Computed values

Formula, Symmetry, Method, Remark, Result
CaGaTi, "P4/nmm, no. 129", HSE12s+SOC, -, cell volume V (6 atoms) 140.8 Å³
Sc8Au6InGa, C2/m, GGA-PBEsol, -, volume of the unit cell (32 atoms) 614.1 Å³
AlPr2Zn7, "P-4m2, no. 115", r²SCAN, -, conventional cell volume (10 atoms) 189.0 Å³
tetragonal WSi2, I4/mmm, GGA-PBEsol, -, volume of the conventional unit cell (6 atoms) 80.27 Å³; volume per atom 13.38 Å³
GeO8SiZn4, "F-43m, no. 216", r2SCAN+rVV10, -, cell volume V (56 atoms) 554.7 Å³
K3Cu3Nb2Se8, C2/c, r2SCAN+rVV10, -, cell volume (Z = 4) 1716 Å³
SrRhSn, P4/nmm, MACE-MPA-0 (machine-learned potential), -, cell volume V (6 atoms) 164.1 Å³
Ge3O8Si, "C2/m, no. 12", SevenNet-0 (machine-learned potential), -, cell volume V 222.9 Å³; number of formula units Z 2; volume per atom 9.288 Å³
LiS2Y, "C2/m, no. 12", HSE, -, unit-cell volume 488.2 Å³; number of atoms in the cell 24
AuPd2Zn, I4/mmm, r²SCAN, -, cell volume V (8 atoms) 121.9 Å³; volume per atom 15.23 Å³
Mg5InBi4, P-3m1, r2SCAN+rVV10, -, unit cell volume 286.1 Å³; number of formula units Z 1
CoNdSi3, "I4mm, no. 107", r²SCAN, -, unit cell volume 162.3 Å³; number of formula units Z 2
Au3Nb2, "Fmmm, no. 69", r²SCAN, -, unit cell volume (Z = 4) 348.8 Å³
PTe3Y3, "P21/m, no. 11", r2SCAN+rVV10, -, volume of the unit cell (Z = 2) 426.9 Å³
Ag2Si2Sr, "I4/mmm, no. 139", r²SCAN, -, unit-cell volume (Z = 2) 202.0 Å³
As3GeHf2, "P-4m2, no. 115", r²SCAN, -, conventional cell volume (6 atoms) 111.5 Å³
ZrTi2N, Cmmm, PET-OMAD-S (machine-learned potential), -, cell volume 116.8 Å³; number of formula units Z 2
Ba3Ge4Ir4, "I-43m, no. 217", r²SCAN, -, unit cell volume 486.4 Å³; number of atoms in the cell 22
IrAgCu2, P4/mmm, GGA-PBEsol, -, cell volume 53.62 Å³; number of atoms in the cell 4
Al2GaMn, "P42/mnm, no. 136", GGA-PBEsol, -, cell volume V 253.8 Å³; number of formula units Z 4; volume per atom 15.86 Å³
CuPt-ordered AlAs2Ga, -, GGA-PBE, -, unit cell volume (hexagonal axes) 285.5 Å³; number of atoms in the cell 12; volume per atom 23.79 Å³
CoFe2Ga, "F-43m, no. 216", r²SCAN, -, conventional cell volume (Z = 4) 187.7 Å³
O7Ru2Y2, "Fd-3m, no. 227", GGA-PBEsol, doubtful, conventional cell volume 1021 Å³; number of atoms in the cell 88; volume per atom 11.61 Å³
Ga2Ni2O5, "P21/m, no. 11", r2SCAN+U, -, unit-cell volume (Z = 8) 713.5 Å³